When the magnesium hafnium nitride MgHfN2 in P3m1, no. 156 is calculated with HSE06 hybrid DFT, the cell volume V is 49.65 Å³ and the number of atoms in the cell is 4.
When the cesium rubidium zinc hydride CsRbZnH4 in Cmcm, no. 63 is calculated with GGA-PBEsol, the volume of the unit cell (28 atoms) is 468.2 Å³ and the volume per atom is 16.72 Å³.
We ran SevenNet-l3i5 (machine-learned potential) on Ba2BiTaO6 in R-3 and found that its unit-cell volume (hexagonal axes) is 487.2 Å³ and its number of formula units Z is 3.
When La2Ni2I in P63/mmc is calculated with r2SCAN+rVV10, the volume of the conventional unit cell (10 atoms) is 256.1 Å³.